DFT-r2SCAN run on AlNbO4 (Pbcn) finished: hole polaron coupling constant (Froehlich alpha) = 3.42, binding energy E_pol of a hole polaron = 300 meV, effective LO phonon energy ħω_LO = 83 meV
r²SCAN+rVV10 and r²SCAN run on MgTe (F-43m) finished: hole polaron coupling constant (Froehlich alpha) = 1.26, binding energy E_pol of a hole polaron = 46 meV, m_pol (holes) = 1.3 m₀, effective LO phonon energy ħω_LO = 36 meV
r²SCAN+rVV10 and r²SCAN run on CsTbCdSe3 (Cmcm) finished: hole polaron coupling constant (Froehlich alpha) = 2.45, binding energy E_pol of a hole polaron = 50 meV, m_pol (holes) = 1.2 m₀, effective LO phonon energy ħω_LO = 20 meV
r²SCAN+rVV10 and r²SCAN run on SrCa3Se4 (Cmmm) finished: hole polaron coupling constant (Froehlich alpha) = 1.79, binding energy E_pol of a hole polaron = 56 meV, m_pol (holes) = 0.99 m₀, effective LO phonon energy ħω_LO = 31 meV
DFT-r2SCAN run on Ho3GaS6 (Cmc21) finished: hole polaron coupling constant (Froehlich alpha) = 1.54, binding energy E_pol of a hole polaron = 56 meV, m_pol (holes) = 0.93 m₀, effective LO phonon energy ħω_LO = 36 meV
DFT-r2SCAN run on Na(N2H4)2(BH4) (Cc) finished: hole polaron coupling constant (Froehlich alpha) = 13.3, effective LO phonon energy ħω_LO = 35 meV
DFT-r2SCAN run on Ba4AgAuO6 (Cmcm) finished: hole polaron coupling constant (Froehlich alpha) = 2.70, binding energy E_pol of a hole polaron = 104 meV, m_pol (holes) = 1.6 m₀
DFT-r2SCAN run on vaterite-type ErBO3 (C2/c) finished: hole polaron coupling constant (Froehlich alpha) = 6.37, effective LO phonon energy ħω_LO = 71 meV
DFT-r2SCAN run on ZnGa2SiAs4 (I-42m) finished: hole polaron coupling constant (Froehlich alpha) = 0.149, binding energy E_pol of a hole polaron = 5.1 meV, effective LO phonon energy ħω_LO = 35 meV
DFT-r2SCAN run on Ba3Sc2MoO9 (P-3m1) finished: hole polaron coupling constant (Froehlich alpha) = 3.72, binding energy E_pol of a hole polaron = 276 meV, effective LO phonon energy ħω_LO = 70 meV
r²SCAN+rVV10 and r²SCAN run on IrSbSe4 (C2/m) finished: hole polaron coupling constant (Froehlich alpha) = 0.473, binding energy E_pol of a hole polaron = 9.2 meV, m_pol (holes) = 0.58 m₀, effective LO phonon energy ħω_LO = 19 meV
DFT-r2SCAN run on CaAsP (C2) finished: hole polaron coupling constant (Froehlich alpha) = 0.494, binding energy E_pol of a hole polaron = 12 meV, m_pol (holes) = 0.59 m₀, effective LO phonon energy ħω_LO = 24 meV
DFT-r2SCAN run on Y3GaS6 (Cmc21) finished: hole polaron coupling constant (Froehlich alpha) = 1.56, binding energy E_pol of a hole polaron = 62 meV, m_pol (holes) = 1.0 m₀, effective LO phonon energy ħω_LO = 39 meV
DFT-r2SCAN run on AlTaO4 (Pbcn) finished: hole polaron coupling constant (Froehlich alpha) = 3.49, binding energy E_pol of a hole polaron = 316 meV, effective LO phonon energy ħω_LO = 86 meV